crystal, space group, theory, spin-splitting energy ΔE (VB) [meV], spin-splitting parameter α of the valence band [eV Å], spin-splitting energy ΔE (CB) [meV], linear spin-splitting coefficient of the conduction band [eV Å]
C2H3BF4LiN, No. 14, r²SCAN+SOC, 0.00, 0.00, 0.00, 0.00
Cs2RbPaS4, No. 10, r²SCAN+SOC, 0.00, 0.00, 0.00, 0.00
LiBaInO3, No. 11, r²SCAN+SOC, 0.00, 0.00, 0.00, 0.00
KSb2Cl7, No. 2, r²SCAN+SOC, 0.00, 0.00, 0.00, 0.00